DFT results

Crystal  Space group  Theory  Result  experiment
TmAg4Zn  No. 160  r2SCAN  energy above competing phases 17 meV/atom; states at Fermi level 0.38 per eV per atom  -
V2O5  Pna21  r2SCAN  energy above competing phases 36 meV/atom  -
Pd5InSi  P4/mmm  r2SCAN  energy above competing phases -18 meV/atom; states at Fermi level 0.27 per eV per atom  -
beryllium (Be)  No. 166  r2SCAN+rVV10  energy above competing phases 42 meV/atom; cohesive energy 3.85 eV/atom; states at Fermi level 0.05 per eV per atom  Be (hcp, P63/mmc): cohesive energy = 322 kJ/mol, or 3.34 eV per atom (heat of atomization)
Zn4TeCl6  No. 216  r2SCAN+rVV10  energy above competing phases 39 meV/atom  -
manganese telluride (MnTe)  No. 62  r2SCAN+rVV10  energy above competing phases 45 meV/atom  -
Mn(NH3)S  No. 11  r2SCAN+rVV10  energy above competing phases 2 meV/atom  -
NaRh6Zn4Sn  No. 139  r2SCAN  energy above competing phases 71 meV/atom; states at Fermi level 0.45 per eV per atom  -